First-principles data

[PBE] NbPO5 (No. 129): unit cell volume (14 atoms) = 176.1 Å³, volume per atom = 12.58 Å³
[r²SCAN] Nb3W2Mo4 (P-3m1): unit cell volume (9 atoms) = 147.2 Å³
[LDA] BaSe2S (No. 9) (remark: doubtful: it relaxed to a cell whose proportions differ from the given one's by over 8%): unit cell volume (Z = 4) = 460.2 Å³
[MACE-MPA-0 (machine-learned potential)] intermetallic PtAgCu3 (No. 160): unit cell volume (hexagonal axes, 15 atoms) = 211.3 Å³, volume per atom = 14.09 Å³
[PBE+U] gadolinium aluminum germanide (Gd2AlGe2) (No. 15): unit-cell volume (Z = 4) = 440.8 Å³, volume per atom = 22.04 Å³
[r2SCAN+rVV10] titanium rhodium boride (Ti2Rh6B) (No. 225): cell volume V = 477.0 Å³, number of formula units Z = 4
[r2SCAN+rVV10] cesium samarium selenide (CsSmSe2) (No. 166): volume of the conventional unit cell (hexagonal axes, Z = 3) = 398.4 Å³
[r²SCAN] CrCo5 (P4/mmm): unit cell volume = 65.25 Å³, number of atoms in the cell = 6
[PBEsol] NbH (I4/mmm): conventional cell volume = 39.14 Å³, number of atoms in the cell = 4
[PBEsol] intermetallic LiTiZn2 (No. 225): volume of the unit cell = 227.4 Å³, number of atoms in the cell = 16
[r²SCAN] intermetallic KNa2 (No. 194): volume of the unit cell = 592.4 Å³, number of atoms in the cell = 12
[HSE06] scandium aluminum nitride (ScAl7N8) (No. 8): conventional cell volume = 346.6 Å³, number of formula units Z = 2
[r2SCAN+rVV10] SrIn2Ge2As2 (R-3m): unit cell volume (hexagonal axes) = 557.3 Å³, number of formula units Z = 3
[PBEsol] intermetallic Co3Pt2Pd5 (No. 123): cell volume (10 atoms) = 135.4 Å³
[HSE12s] intermetallic MoV4 (No. 2): cell volume = 67.41 Å³, number of atoms in the cell = 5, volume per atom = 13.48 Å³
[PBEsol] ordered Si0.5Ge0.5 (No. 164): unit cell volume (4 atoms) = 85.08 Å³
[r2SCAN+D4] SnCaSiO5 (No. 15): unit-cell volume (Z = 4) = 388.8 Å³
[PET-MAD-S 1.6 (machine-learned potential)] Mg3SnSTe3 (Cm): unit cell volume = 413.0 Å³, number of formula units Z = 2
[MACE-MPA-0 (machine-learned potential)] intermetallic MnOsCoNi5 (No. 25): cell volume V (Z = 1) = 93.69 Å³
[PBEsol] intermetallic Ni3Pd2 (No. 166): unit cell volume (hexagonal axes, 15 atoms) = 184.5 Å³
[r²SCAN] Mg2CdSc6In3 (C2/m): unit cell volume (24 atoms) = 535.7 Å³, volume per atom = 22.32 Å³
[r²SCAN] Fe2PS3 (No. 6): volume of the conventional unit cell (6 atoms) = 81.42 Å³
[GFN1-xTB (tight binding)] intermetallic Ir6Pt (No. 166): unit cell volume (hexagonal axes) = 328.0 Å³, number of formula units Z = 3, volume per atom = 15.62 Å³
[AM05] Sc2RuNi (P4/mmm): conventional cell volume = 62.40 Å³, number of atoms in the cell = 4